crystal; symmetry; method; result
RbYCo2Cl8; C2/m; r2SCAN+U+rVV10; separation of the two highest valence bands in the VBM spin channel 0.00 eV
RbBa2USe5; Immm; r2SCAN+rVV10; separation of the two highest valence bands in the VBM spin channel 0.23 eV
Eu3ZnNb2O9; P-3m1; r²SCAN; "separation of the two highest valence bands in the VBM spin channel 0.00 eV; depth of the opposite-spin valence-band top below the VBM 3.00 eV"
LiBaF4; P-1; r²SCAN; "separation of the two highest valence bands in the VBM spin channel 0.00 eV; depth of the opposite-spin valence-band top below the VBM 0.07 eV"